DFT results

CdHgO<sub>2</sub> (space group Pmmn, #59)
functional: r²SCAN+D3(BJ)
remark: doubtful: two programs disagree under rev-vdW-DF2
ΔH<sub>mix</sub> relative to HgO (Pnma) and CdO (Pnma): 67.55 meV atom⁻¹